We ran DFT-PBEsol on cubic AgBC₄N₄ (space group P4̄3m, no. 215) and found that its conventional cell volume is 184.1 Å³ and its number of formula units Z is 1.
We ran BEEF-vdW on monoclinic La₄Ti₄SiGeO₁₈ (space group Cm, no. 8) and found that its conventional cell volume is 735.6 Å³, its number of formula units Z is 2 and its volume per atom is 13.14 Å³.
When monoclinic K₄Li₄TeSe₃ (space group Pm, no. 6) is calculated with DFT-r2SCAN, the conventional cell volume is 305.0 Å³ and the number of formula units Z is 1.
When rhombohedral titanium molybdenum carbide Ti₂Mo₂C₃ (space group R3m, no. 160) is calculated with MACE-MPA-0 (machine-learned potential), the conventional cell volume (hexagonal axes, Z = 3) is 235.4 Å³ and the volume per atom is 11.21 Å³.
When cubic ScRh₂In intermetallic (space group Fm3̄m, no. 225) is calculated with DFT-HSE06, the conventional cell volume is 259.9 Å³ and the number of formula units Z is 4.
When monoclinic TiSn₂Si₃O₁₂ (space group P2, no. 3) is calculated with DFT-PBEsol, the conventional cell volume (18 atoms) is 271.8 Å³ and the volume per atom is 15.10 Å³.
When cubic calcium zinc cadmium silicide Ca₈Zn₃CdSi₄ (space group Pm3̄m, no. 221) is calculated with DFT-PBEsol, the conventional cell volume is 367.9 Å³ and the number of formula units Z is 1.
We ran rVV10 on tetragonal Sn₃Pb intermetallic (space group I4̄2d, no. 122) and found that its conventional cell volume (16 atoms) is 495.1 Å³.
When Cs4SnTeS3 (space group R3m) is calculated with DFT-PBEsol, the conventional cell volume (hexagonal axes) is 1080 Å³, the number of formula units Z is 3 and the volume per atom is 39.99 Å³.
We ran DFT-r2SCAN on orthorhombic LuY₂Ni intermetallic (space group Pnma, no. 62) and found that its conventional cell volume (Z = 4) is 411.5 Å³.
When hexagonal thallium iron oxide TlFeO₃ (space group P6₃/mmc, no. 194) is calculated with r2SCAN+rVV10, the conventional cell volume is 123.9 Å³ and the number of formula units Z is 2.
We ran WC on trigonal LaSc₂NSe₂ (space group P3̄m1, no. 164) and found that its conventional cell volume (Z = 1) is 110.9 Å³.
When monoclinic sodium cobalt oxide Na₇Co₄O₁₂ (space group C2, no. 5) is calculated with DFT-r2SCAN, the conventional cell volume (Z = 2) is 462.3 Å³.
We ran DFT-r2SCAN on monoclinic La₈CoRhPd₂ intermetallic (space group P2/m, no. 10) and found that its conventional cell volume is 378.1 Å³ and its number of formula units Z is 1.
We ran r2SCAN+U+rVV10 on tetragonal calcium copper oxide CaCu₂O₂ (space group I4₁/amd, no. 141) and found that its conventional cell volume is 254.8 Å³ and its number of formula units Z is 4.
When Ba2V4Te3O18 (space group C2/c) is calculated with BEEF-vdW (remark: it relaxed far from the starting structure), the conventional cell volume is 1793 Å³ and the number of atoms in the cell is 108.
We ran r2SCAN+U on Cs2UBr5Cl (space group I4mm) and found that its conventional cell volume (Z = 2) is 695.3 Å³.
When rhombohedral rubidium yttrium indium iodide RbYIn₂I₆ (space group R3, no. 146) is calculated with DFT-HSE06, the conventional cell volume (hexagonal axes, 30 atoms) is 1480 Å³ and the volume per atom is 49.34 Å³.
When rhombohedral Ga₃BAs₄ (space group R3m, no. 160) is calculated with DFT-PBEsol, the conventional cell volume (hexagonal axes, Z = 3) is 499.0 Å³.
We ran PBE0 on cubic HfTe₃O₈ (space group Ia3̄, no. 206) and found that its conventional cell volume (Z = 8) is 1497 Å³.
We ran DFT-PBE on trigonal NiCuSn₃ intermetallic (space group P3m1, no. 156) and found that its conventional cell volume is 103.9 Å³ and its number of atoms in the cell is 5.
We ran DFT-r2SCAN on trigonal WCuAl intermetallic (space group P3₁12, no. 151) and found that its conventional cell volume (Z = 3) is 127.9 Å³.
When triclinic ordered SbTe₀.₅Se₁.₅ (space group P1, no. 1) is calculated with r2SCAN+rVV10, the conventional cell volume (36 atoms) is 1140 Å³.
When Rb2AgInI6 (space group P21/c) is calculated with r2SCAN+rVV10, the conventional cell volume (20 atoms) is 775.0 Å³ and the volume per atom is 38.75 Å³.
We ran DFT-r2SCAN on tetragonal manganese phosphide Mn₅P₄ (space group I4/m, no. 87) and found that its conventional cell volume (Z = 2) is 273.8 Å³.
We ran MACE-MPA-0 (machine-learned potential) on SnSi3O8 (space group C2/m) and found that its conventional cell volume (24 atoms) is 218.6 Å³.
When orthorhombic tungsten hafnium oxide WHf₃O₈ (space group Cmmm, no. 65) is calculated with PET-OMat-S (machine-learned potential), the conventional cell volume is 303.6 Å³, the number of formula units Z is 2 and the volume per atom is 12.65 Å³.
We ran DFT-r2SCAN on tetragonal FeBi₂ intermetallic (space group I4/mcm, no. 140) and found that its conventional cell volume (Z = 4) is 286.8 Å³ and its volume per atom is 23.90 Å³.
We ran DFT-PBEsol on monoclinic silver antimonide Ag₄Sb (space group C2/m, no. 12) and found that its conventional cell volume (Z = 2) is 182.2 Å³.
We ran DFT-r2SCAN on rhombohedral strontium indium aluminum oxide SrInAlO₄ (space group R3̄, no. 148) and found that its conventional cell volume (hexagonal axes) is 645.1 Å³ and its number of formula units Z is 6.
When orthorhombic Ni₂CuAl₆ intermetallic (space group Immm, no. 71) is calculated with DFT-HSE06, the conventional cell volume (18 atoms) is 275.1 Å³ and the volume per atom is 15.28 Å³.
We ran DFT-r2SCAN on rhombohedral magnesium copper phosphide MgCu₄P₂ (space group R3̄m, no. 166) and found that its conventional cell volume (hexagonal axes) is 285.8 Å³ and its number of atoms in the cell is 21.